Simulation summary

Formula & Space group & Theory & Magnetic moment per formula unit [μB] \\
\hline
PbHfO$_{3}$ & R3c & PBE & 0.00 \\